Computed values

1. Mg5Pd6P (Cmmm): DFT (r2SCAN) modulus of elasticity in shear 25.7 GPa, elastic modulus 71.4 GPa, Poisson's ratio 0.39, calculated density 7.13 g/cm3, hydrostatic bulk modulus 109 GPa, universal anisotropic index 7.4
2. AlGe₂Si₃Zr₃ (Cmcm): DFT (r2SCAN) modulus of elasticity in shear 91 GPa, elastic modulus 219 GPa